Simulation summary

Within PET-OMat-S (machine-learned potential), GaAl3BN5 [Cm] is found to have a conventional cell volume of 196.8 Å³ and a number of atoms in the cell of 20.
Within r2SCAN+U, MnZrO3 [R-3] is found to have a conventional cell volume (hexagonal axes) of 369.9 Å³ and a number of formula units Z of 6.
K2LiGaF6 [Fm-3m] was studied in PBEsol, where its conventional cell volume equals 505.8 Å³ and its number of formula units Z equals 4.
Within PBE, pyrite-type rhodium diselenide is found to have a conventional cell volume (12 atoms) of 225.0 Å³ and a volume per atom of 18.75 Å³.
GaInO3 [R3m] was studied in PBEsol, where its conventional cell volume (hexagonal axes, Z = 3) equals 182.2 Å³.
Within PBEsol, MnFe [Cmmm] (remark: doubtful) is found to have a conventional cell volume (Z = 6) of 125.0 Å³.
SnBi4Sb4Se [I4] was studied in r2SCAN+rVV10, where its conventional cell volume (20 atoms) equals 630.0 Å³ and its volume per atom equals 31.50 Å³.
Within PBEsol, NbRhAl2 [P4/mmm] is found to have a conventional cell volume of 58.93 Å³, a number of formula units Z of 1 and a volume per atom of 14.73 Å³.
Ge4S3Se [P4/mmm] was studied in r2SCAN, where its conventional cell volume (8 atoms) equals 162.0 Å³.
Mn3InC [Pm-3m] was studied in r2SCAN, where its conventional cell volume equals 68.15 Å³ and its number of formula units Z equals 1.
LuSn2 [Cmcm] was studied in r2SCAN, where its conventional cell volume (Z = 4) equals 299.9 Å³.
Within r2SCAN, MnGeN2 [P63/mmc] is found to have a conventional cell volume (8 atoms) of 85.68 Å³ and a volume per atom of 10.71 Å³.